First-principles data

Co$_3$Hf$_2$Ni$_4$ in C2/m, monoclinic, temperature: 1600 / PET-OMat, by classical dynamics at 300 K / linear thermal expansion at 300 K in dynamics under a universal potential 11.9 10⁻⁶/K